Simulation summary

copper selenide CuSe (C2/m, No. 12)
functional: vdW-DF3-opt2
conventional cell volume: 140.6 Å³
number of atoms in the cell: 8

indium gallium antimonide InGaSb2 (P3m1, No. 156)
functional: PET-OMAD-S (machine-learned potential)
cell volume V: 126.2 Å³
number of formula units Z: 1

Ba2ScSbO6 (Fm-3m, No. 225)
functional: r²SCAN+rVV10
cell volume (Z = 4): 550.4 Å³

rubidium potassium sodium antimonide Rb4KNaSb2 (P-6m2, No. 187)
functional: optB86b-vdW
cell volume: 345.3 Å³
number of atoms in the cell: 8
volume per atom: 43.16 Å³

AlIn2GaAsP3 (Cm, No. 8)
functional: PET-OMat-S+D3(BJ) (machine-learned potential)
unit cell volume (16 atoms): 374.2 Å³

cadmium hafnium oxide CdHfO3 (R-3, No. 148)
functional: SCAN+rVV10
unit cell volume (hexagonal axes, 30 atoms): 387.5 Å³

ScRuIn (P-62m)
functional: GGA-PBEsol
cell volume V (Z = 3): 163.8 Å³

Ba3GeN3H (R3m, No. 160)
functional: HSE
unit cell volume (hexagonal axes, 24 atoms): 508.8 Å³